compound, space group, functional, result
Sc2PbP, R-3m, r2SCAN, "cell volume V (hexagonal axes, Z = 3) 267.1 Å³; volume per atom 22.26 Å³"
hexagonal MnFe, "P-6m2, no. 187", OFR2, volume of the unit cell (Z = 1) 20.09 Å³; volume per atom 10.04 Å³
AlB2-type ZrB2, "P6/mmm, no. 191", MS-PBEl, volume of the unit cell 30.85 Å³; number of atoms in the cell 3
orthorhombic MgZn3O4, "Amm2, no. 38", PBEsol, unit cell volume 198.3 Å³; number of formula units Z 2